Computed values

Compound  Space group  Case  Theory  Remark  Result
NaSnS2  R-3m  -  DFT (r2SCAN)  -  ε_2^inter(0.5 eV) 0.00; ε_2^inter(0.75 eV) 0.00; ε_2^inter(1 eV) 0.00; ε_2^inter(1.25 eV) 0.00; ε_2^inter(1.5 eV) 0.00; ε_2^inter(2 eV) 0.06
Zn3Pt12Nb  P4/mmm  -  DFT (r2SCAN)  -  calculated band gap E_g 0.00 eV
Ga4SiGe3O14  R-3m  in the unit cell of In4SiGe3O14  WC  -  calculated band gap E_g 0.26 eV
NbTa2Ge2 (100)  P4/mbm  3.4 Å thick  DFT-PBEsol  -  E_vac − E_F 4.52 eV
ZrMo2 (100)/Ca3Ti2O7 (100)  -  -  r2SCAN+rVV10  this method failed a lab check: work of separation  interfacial work of separation 2.11 J/m2
SnNS  P21/c  conduction electrons  r2SCAN + SOC  -  (S²σ/τ)_max at T = 300 K 17 ×10¹⁰ W/(m K² s); (S²σ/τ)_max at T = 900 K 90 ×10¹⁰ W/(m K² s)
Bi2Li5Cs  P3m1  -  SG4  -  atomic volume 27.8 Å^3/atom
CaAg  Cmcm  -  DFT (r2SCAN)  -  phonon free energy at 50 K 19 meV/atom; phonon free energy at 100 K 13 meV/atom; phonon free energy at 200 K -15 meV/atom; phonon free energy at 298 K -54 meV/atom; phonon free energy at 600 K -219 meV/atom; phonon free energy at 1000 K -498 meV/atom